Crystal  Symmetry  Method  Remark  Result
Sn$_{2}$PtS$_{6}$  C2/m  rev-vdW-DF2  -  unit-cell volume (18 atoms) 387.5 Å³
AlNbCl$_{8}$  Cmcm  r2SCAN+D4  -  cell volume V 1101 Å³; number of atoms in the cell 40
LiCu$_{2}$SbS$_{4}$  Pc  PET-OMAD-S (machine-learned potential)  -  volume of the conventional unit cell 313.7 Å³; number of formula units Z 2; volume per atom 19.61 Å³
MgCd$_{3}$O$_{4}$  Pmmm  PBEsol  -  conventional cell volume 97.21 Å³; number of atoms in the cell 8
ScTiGe  P$\bar{6}$2m  r²SCAN  -  unit cell volume 167.5 Å³; number of atoms in the cell 9
zinc blende BAs  -  PET-OMAD-S (machine-learned potential)  -  volume of the conventional unit cell 109.1 Å³; number of atoms in the cell 8
MnSiO3  P21/c  vdW-DF3-opt2  -  volume of the conventional unit cell (Z = 8) 464.4 Å³
Ti$_{8}$C$_{4}$N$_{3}$  C2/m  r²SCAN  -  unit cell volume 313.5 Å³; number of atoms in the cell 30
Cd2SSe  P-4m2  RPBE+D3  -  cell volume 108.6 Å³; number of formula units Z 1
VMo$_{2}$S$_{4}$  C2/m  PET-OMat-S (machine-learned potential)  -  unit cell volume 225.8 Å³; number of formula units Z 2
In$_{2}$ScSbSe$_{3}$Te$_{3}$  Imm2  PBEsol  -  volume of the conventional unit cell 543.9 Å³; number of formula units Z 2
Ba2SnTiO6  Amm2  rigid-ion Morse (force field)  doubtful  conventional cell volume 268.8 Å³; number of atoms in the cell 20; volume per atom 13.44 Å³
SrLa$_{2}$Fe$_{6}$Si$_{6}$  I4/mmm  r²SCAN  -  cell volume (Z = 2) 519.6 Å³
TiTaCu$_{2}$  P$\bar{6}$m2  PET-OMAD-S (machine-learned potential)  -  unit cell volume (Z = 1) 57.88 Å³
BaTi2SnS6  P4/mmm  PET-OMAD-S (machine-learned potential)  -  cell volume 210.5 Å³; number of formula units Z 1; volume per atom 21.05 Å³
MnNiF4  Cmmm  PET-OMat-S (machine-learned potential)  -  volume of the unit cell (12 atoms) 151.5 Å³; volume per atom 12.62 Å³